Simulation summary

Calculations on GeRu3 [Pm-3m, No. 221] with DFT-PBEsol yield a unit cell volume (4 atoms) of 54.42 Å³.

Calculations on MgTi3Ni2B4 [Pmmm] with DFT-r2SCAN yield a volume of the unit cell of 105.7 Å³ and a number of atoms in the cell of 10.

With DFT-PBEsol, we obtain for Hf2O6PbSr [Fm-3m, No. 225] a volume of the conventional unit cell (Z = 4) of 552.1 Å³ and a volume per atom of 13.80 Å³.

With DFT-r2SCAN, we obtain for LiTi6Nb12C15S6 [P-31m] a volume of the unit cell of 508.4 Å³ and a number of formula units Z of 1.

Calculations on RuIrNi2Si8 [P4/mmm] with r2SCAN+SOC yield a cell volume V of 168.0 Å³, a number of formula units Z of 1 and a volume per atom of 14.00 Å³.

With DFT-r2SCAN, we obtain for V2S3 (vanadium(III) sulfide) [P2_1/m, No. 11] a volume of the unit cell (10 atoms) of 172.4 Å³.

With rVV10, we obtain for pilsenite (Bi4Te3) [R-3m, No. 166] a unit-cell volume (hexagonal axes, 21 atoms) of 762.5 Å³.

With DFT-PBE, we obtain for Co2MnSb2Ta [I-42d, No. 122] a volume of the conventional unit cell of 416.4 Å³ and a number of formula units Z of 4.